Mn2GeSe4 (I-4, tetragonal) | r2SCAN+rVV10 | m* of holes parallel to the (001) plane 0.74 m_e | mh* (∥ c) 3.0 m_e
Cs4YF7 (C2/m) | r2SCAN | formation energy from the elements -3.39 eV per atom
AgCoMnCl6 (P-31c) | r2SCAN+U | Ag 4d contribution to N(EF) in states per eV per Ag atom 0.50 | Co 3d contribution to N(EF) in states per eV per Co atom 0.045 | Mn 3d contribution to N(EF) in states per eV per Mn atom 0.50 | Cl 3p contribution to N(EF) in states per eV per Cl atom 0.29
La2Mg12Ag7 (P-6, hexagonal) | r2SCAN | La 5d contribution to N(EF) in states per eV per La atom 1.53 | La 4f contribution to N(EF) in states per eV per La atom 0.11 | Ag 4d contribution to N(EF) in states per eV per Ag atom 0.035
Sc4TiN5 (I4/mmm, tetragonal) | PBEsol | formation energy from the elements -2.04 eV per atom
Ge3Te4 (R-3m) | optB86b-vdW | net magnetization 0.00 μ_B/atom
Bi3InS6 (R3m, rhombohedral) | r2SCAN | refractive index for light polarized perpendicular to the c axis 3.456 | refractive index nc (E ∥ c) 2.735
ordered RbLi2P0.5Sb0.5 (Pmm2, orthorhombic) | PBEsol | lowest zone-center optical phonon frequency (negative if imaginary) 39.60 cm-1
Gd5Sb3 (P63/mcm, hexagonal) | r2SCAN+rVV10 | shear modulus 35.8 GPa | elastic modulus 91.0 GPa | Poisson's ratio σ 0.27 | theoretical density 8.45 g/cm³ | bulk modulus B 65.4 GPa | universal anisotropy index A^U 0.25
TaVW2 (Imm2, orthorhombic) | PBEsol | B0 257 GPa
bixbyite In2O3 (Ia-3), C on O's site next to Ge on In's site | HSE06 (remark: the host may rearrange around C_O–Ge_In(+7); C_O–Ge_In(+7) may not be converged; C_O(+6) may not be converged) | binding energy for Fermi level at the host's own trapped hole's level (energy cost of separating the pair) -1.33 eV
In0.68Zn0.32O1.34 glass | r2SCAN+rVV10 (remark: a learned potential made the glass) | density (d) 6.583 g/cm³ | Young's modulus E 108 GPa | average cation CN 5.15 | mean bond length 2.115 Å | formation energy relative to the pure elements -1.71 eV per atom